DFT results

[revTPSS] orthorhombic GeSe: volume of the unit cell = 180.6 Å³, number of formula units Z = 4, volume per atom = 22.57 Å³